## NaLiRu2Se6 (C2)
GGA-PBEsol results
density of states within about 0.2 eV of the Fermi level: 0.304 states/eV per atom

## Ca6PdBi2 (10-10) surface (P-62m), 21.7-Å-thick slab
LDA results
density of states within about 0.2 eV of the Fermi level: 0.655 states/eV per atom

## Co4Rh (I4/m)
WC results
density of states within about 0.2 eV of the Fermi level: 1.257 states/eV per atom
spin polarisation near the Fermi level: -62.47 %
largest spin moment on one atom: 1.791 μB

## Mo2Al (P-3m1), (10-11) surface, 11.0 Å film
v2-sregTM results
density of states within about 0.2 eV of the Fermi level: 0.585 states/eV per atom

## W2RhNi (Pmm2)
r2SCAN+rVV10 results
density of states within about 0.2 eV of the Fermi level: 0.639 states/eV per atom
mean Fermi velocity: 4.467 10⁵ m/s

## Ta3Ir2 (P4/mmm)
HSE results
density of states within about 0.2 eV of the Fermi level: 0.625 states/eV per atom

## Ti3Mo2C2N3 (R3m), at p = 12 GPa
rSCAN results
density of states within about 0.2 eV of the Fermi level: 0.404 states/eV per atom

## TiZrSe2Te2 (C2/m)
rVV10 results
density of states within about 0.2 eV of the Fermi level: 0.319 states/eV per atom

## Ta4FeIr3 (I4/mmm)
rev-vdW-DF2 results
density of states within about 0.2 eV of the Fermi level: 0.887 states/eV per atom

## RuMo4Ni (P3m1)
BEEF-vdW results
density of states within about 0.2 eV of the Fermi level: 0.971 states/eV per atom

## BaLaNi2As2 (P-3m1)
r²SCAN results
density of states within about 0.2 eV of the Fermi level: 0.399 states/eV per atom

## HgMnSeTe (P3m1), on the lattice of HgZnSeTe
LDA results
density of states within about 0.2 eV of the Fermi level: 0.373 states/eV per atom
spin polarisation near the Fermi level: -67.66 %
largest spin moment on one atom: 4.230 μB

## MnAl5 (P6322), (10-10) surface, 4.1 Å film
PBEsol+SOC results
density of states within about 0.2 eV of the Fermi level: 0.620 states/eV per atom
largest spin moment on one atom: 2.416 μB
largest orbital moment on one atom, in size: 0.032 μB

## MgY2Rh2 (Immm), at p = 6 GPa
r²SCAN results
density of states within about 0.2 eV of the Fermi level: 0.488 states/eV per atom

## W2RuAg (Cmmm)
optB88-vdW results
density of states within about 0.2 eV of the Fermi level: 0.684 states/eV per atom

## Ru7Rh2Ni (P3m1), biaxial ε_∥ = -4.5%, (0001) plane
LDA results
density of states within about 0.2 eV of the Fermi level: 0.985 states/eV per atom

## CoRuNiSi6 (P3m1)
r²SCAN results
density of states within about 0.2 eV of the Fermi level: 0.314 states/eV per atom

## Hf4CN (I-4m2), using the Ti4CN cell parameters
GGA-PBEsol results
density of states within about 0.2 eV of the Fermi level: 0.422 states/eV per atom

## Ti3Mo3IrCu (R3)
HSE results
density of states within about 0.2 eV of the Fermi level: 0.549 states/eV per atom

## ZrTaN2 (Pmma)
HSEsol+SOC results
density of states within about 0.2 eV of the Fermi level: 0.282 states/eV per atom

## ZnZr (P-3m1), using the MgZr cell parameters
GGA-PBEsol results
remark: doubtful: a control may not isolate what it is meant to, or may not be quite as described
density of states within about 0.2 eV of the Fermi level: 1.087 states/eV per atom
mean Fermi velocity: 2.634 10⁵ m/s
Drude plasma energy (mean over directions): 3.977 eV
Drude plasma energy (in the basal plane): 3.949 eV
Drude plasma energy (along c): 4.032 eV
resistivity times mean free path, ρλ (mean over directions): 11.37 10⁻¹⁶ Ω m²

## YFe2GeP (I4mm), -2.4% strain applied along the [110] axis
r²SCAN results
density of states within about 0.2 eV of the Fermi level: 0.563 states/eV per atom
energy relative to the unstrained cell: 7.925 meV/atom
uniaxial stress, positive in tension: -7.053 GPa

## V3Rh5 (Amm2)
GGA-PBEsol results
remark: doubtful: the average over energy may be far from the value at the Fermi level itself, and can even change the other way
density of states within about 0.2 eV of the Fermi level: 0.982 states/eV per atom

## Ru7Ir (Fmm2)
BLYP results
density of states within about 0.2 eV of the Fermi level: 0.800 states/eV per atom

## Zr2InN (P6_3/mmc), +1% uniaxial deformation along [0001], cell otherwise fixed
HSE results
density of states within about 0.2 eV of the Fermi level: 0.343 states/eV per atom
energy relative to the unstrained cell: 1.228 meV/atom
uniaxial stress, positive in tension: 2.183 GPa

## Sr2BiSb2 (Immm)
PBEsol+SOC results
density of states within about 0.2 eV of the Fermi level: 0.380 states/eV per atom

## Mn3Pb (P6_3/mmc)
AM05 results
density of states within about 0.2 eV of the Fermi level: 1.382 states/eV per atom
spin polarisation near the Fermi level: 37.66 %
largest spin moment on one atom: 1.617 μB

## Ta2NbTi3C3 (P3m1)
r2SCAN+D3(BJ)-ATM results
density of states within about 0.2 eV of the Fermi level: 0.947 states/eV per atom

## HfTiSe2Te2 (Pm), +1.5% equibiaxial strain in (100), other strain components zero
r2SCAN+rVV10 results
density of states within about 0.2 eV of the Fermi level: 0.284 states/eV per atom
energy relative to the unstrained cell: 4.313 meV/atom
mean in-plane stress, positive in tension: 1.739 GPa

## LaAuSn (P6_3mc), biaxial ε_∥ = -2%, (0001) plane
OFR2 results
remark: doubtful: the average over energy may be far from the value at the Fermi level itself, and can even change the other way
density of states within about 0.2 eV of the Fermi level: 0.330 states/eV per atom

## Mg3Y2La (P4/mmm)
rMS-RPBEl results
density of states within about 0.2 eV of the Fermi level: 1.227 states/eV per atom

## MgIr2In (110) surface (Fm-3m), 8.9-Å-thick slab
GGA-PBEsol results
remark: doubtful
density of states within about 0.2 eV of the Fermi level: 0.801 states/eV per atom